Calculated properties

We ran DFT (r2SCAN) on the Zr-Ti-In compound Zr₅TiIn₃ (P6₃/mcm) and found that its DOS at the Fermi level is 0.83 per eV per atom. We ran r2SCAN+rVV10 on the Sr-Ga-Bi compound SrGa₂Bi (P2₁/m) and found that its DOS at the Fermi level is 0.40 per eV per atom.